Calculated properties

Q: What does r2SCAN+rVV10 give for the monoclinic Ce1 K3 P2 S8 (010) surface (#14) (top layer K, then K and S)?
A: The change in distance of the outermost K atoms from the slab midplane on relaxation is -0.22 Å.